Simulation summary

r2SCAN predicts that Ba2MgPt2In3 (Cm) has an In 5p electron count per atom (filled states) of 2.5 and an occupied In 5p band centre relative to E_F of -2.49 eV.
r2SCAN predicts that TaRhPd2 (P4/mmm) has a Ta 5d electron count per atom (filled states) of 3.7, an occupied Ta 5d band centre relative to E_F of -4.01 eV, a Rh 4d electron count per atom (filled states) of 8.3, an occupied Rh 4d band centre relative to E_F of -3.33 eV, a Pd 4d electron count per atom (filled states) of 9.2 and an occupied Pd 4d band centre relative to E_F of -4.15 eV.
r2SCAN gives FeNi (Fd-3m) a Fe 3d electron count per atom (filled states) of 6.7, an occupied Fe 3d band centre relative to E_F of -2.95 eV, a Ni 3d electron count per atom (filled states) of 8.8 and an occupied Ni 3d band centre relative to E_F of -2.29 eV.
r2SCAN gives Au6Cu2Ge (C2/m) a Cu 3d electron count per atom (filled states) of 9.8, an occupied Cu 3d band centre relative to E_F of -2.48 eV, an Au 5d electron count per atom (filled states) of 9.7, an occupied Au 5d band centre relative to E_F of -4.70 eV, a Ge 4s electron count per atom (filled states) of 1.7 and an occupied Ge 4s band centre relative to E_F of -8.63 eV.
r2SCAN predicts that SrIr2CuGa4 (R-3m) has a Ga 4p electron count per atom (filled states) of 2.3 and an occupied Ga 4p band centre relative to E_F of -3.77 eV.
r2SCAN gives GaAu4Cu4 (I4/mmm) a Ga 4p electron count per atom (filled states) of 2.5 and an occupied Ga 4p band centre relative to E_F of -4.62 eV.
r2SCAN predicts that Nb2HfSb (Cmcm) has a Hf 5d electron count per atom (filled states) of 3.3, an occupied Hf 5d band centre relative to E_F of -2.30 eV, a Nb 4d electron count per atom (filled states) of 4.3, an occupied Nb 4d band centre relative to E_F of -1.83 eV, a Sb 5s electron count per atom (filled states) of 1.4 and an occupied Sb 5s band centre relative to E_F of -10.78 eV.
r2SCAN predicts that Cs3KCa2F9 (P-3m1) has a Cs 5p electron count per atom (filled states) of 5.9, an occupied Cs 5p band centre relative to E_F of -4.59 eV, a K 3p electron count per atom (filled states) of 6.0, an occupied K 3p band centre relative to E_F of -8.87 eV, a F 2p electron count per atom (filled states) of 5.7 and an occupied F 2p band centre relative to E_F of -0.68 eV.
r²SCAN+rVV10 gives UAc6S12 (R-3) a S 3p electron count per atom (filled states) of 4.5 and a normalized first moment of the occupied S 3p projected density of states about the VBM of -1.58 eV.
r2SCAN predicts that IrRhNiTa (Pmmm) has an Ir 5d electron count per atom (filled states) of 8.0 and an occupied Ir 5d band centre relative to E_F of -3.51 eV.
r2SCAN predicts that kesterite SnZnCu2S4 has a Cu 3d electron count per atom (filled states) of 9.8, a normalized first moment of the occupied Cu 3d projected density of states about the VBM of -1.85 eV, a Zn 3d electron count per atom (filled states) of 10, a normalized first moment of the occupied Zn 3d projected density of states about the VBM of -7.37 eV, a Sn 5s electron count per atom (filled states) of 1.2 and a normalized first moment of the occupied Sn 5s projected density of states about the VBM of -9.20 eV.
r2SCAN gives Mn2Ba2P2N (C2/m) a N 2p electron count per atom (filled states) of 4.5 and an occupied N 2p band centre relative to E_F of -2.87 eV.
r2SCAN predicts that ZnPd3Sr2Ge4 (P-4m2) has a Pd 4d electron count per atom (filled states) of 9.3, an occupied Pd 4d band centre relative to E_F of -3.50 eV, a Zn 3d electron count per atom (filled states) of 10, an occupied Zn 3d band centre relative to E_F of -7.45 eV, a Ge 4s electron count per atom (filled states) of 1.6 and an occupied Ge 4s band centre relative to E_F of -8.57 eV.